CuSnF6 in P-1, #2
functional: MACE-MPA-0 (machine-learned potential)
remark: doubtful
unit cell volume (Z = 1): 118.1 Å³

CsDyZnTe3 in Cmcm, #63
functional: SCAN
cell volume V (Z = 4): 871.2 Å³
volume per atom: 36.30 Å³

Li2MgCl4 in Cmmm, #65
functional: DFT (PBEsol)
unit cell volume (Z = 2): 268.2 Å³
volume per atom: 19.16 Å³

AlInTe2 in I222, #23
functional: DFT (PBEsol)
volume of the conventional unit cell: 456.0 Å³
number of formula units Z: 4

Nb3Zr2N5 in R-3m, #166
functional: DFT (LDA)
unit cell volume (hexagonal axes): 324.5 Å³
number of atoms in the cell: 30

TaMo2ReS8 in P3m1, #156
functional: PBE+D3(BJ)
cell volume V (Z = 1): 210.6 Å³
volume per atom: 17.55 Å³

WPt in Pmma, #51
functional: DFT (PBEsol)
volume of the conventional unit cell: 60.26 Å³
number of atoms in the cell: 4
volume per atom: 15.06 Å³

KYF4 in P4/mmm, #123
functional: DFT (r2SCAN)
cell volume (Z = 1): 90.90 Å³

Sn2PS in R-3m, #166
functional: DFT (r2SCAN)
cell volume V (hexagonal axes, Z = 3): 272.2 Å³
volume per atom: 22.68 Å³

In2PaF7 in C2/c, #15
functional: DFT (r2SCAN)
unit-cell volume (Z = 4): 673.6 Å³

antiperovskite Mn4N in Pm-3m, #221
functional: hybrid DFT (HSE06)
unit cell volume: 67.32 Å³
number of atoms in the cell: 5

Hf2TiRuO8 in C2/m, #12
functional: DFT (r2SCAN)
unit cell volume: 276.7 Å³
number of atoms in the cell: 24